Formula	Symmetry	System	Method	Result
BaMg2Ni	Cmcm	-	r2SCAN meta-GGA	field gradient Vzz (Ba) 6.10 ×10²¹ V/m²; field gradient's asymmetry (Ba) 0.68; quadrupole coupling size (Ba) 34.8 MHz; highest NQR line (Ba) 18.7 MHz; field gradient Vzz (Mg) 1.47 ×10²¹ V/m²; field gradient's asymmetry (Mg) 0.44
trigonal Li2 O9 Ti4	P-3c1, No. 165	(10-14) surface plane	r2SCAN meta-GGA	surface ionization energy 7.5 eV
CaInMoF6	P-31c	-	r2SCAN+U	electron density of states mass 1.5 m_e; effective density of conduction states at 300 K 4.4e+19 per cm³; distance to the next conduction band of its spin 0.31 eV; distance to the conduction bottom of the other spin 0.21 eV; hole mass 2.1 m_e; hole density of states mass 2.0 m_e
trigonal Ag1 Cl6 Na1 Ti1	P312, No. 149	-	r2SCAN+rVV10 shifted to the HSE06 gap	calculated onset above band gap 0.10 eV; onset of direct absorption at 10 per μm 2.42 eV; direct absorption at 589 nm 0.00 per μm; efficiency of an ideal solar cell 0.5 μm thick by direct absorption 11.7 %